Calculated properties

We ran PET-OMat-S (machine-learned potential) on a gallium-on-tin substitution in SnAg₆Sb in P4/mmm (1 in 4) and found that its substitution energy is 0.06 eV.
We ran r2SCAN+rVV10 on a titanium-on-vanadium substitution in V₂Mg₃O₈ in Cmce (1 in 4) and found that its substitution energy is 1.01 eV.
We ran HSE06 on a germanium-on-gallium substitution in Al₃Ga₂N₅ in Imm2 (1 in 10) and found that its substitution energy is 2.85 eV.
We ran rVV10 on a tin-on-bismuth substitution (site 2 of 2) in Bi₂SbSe₃ in P-3m1 (1 in 12) and found that its substitution energy is -0.08 eV.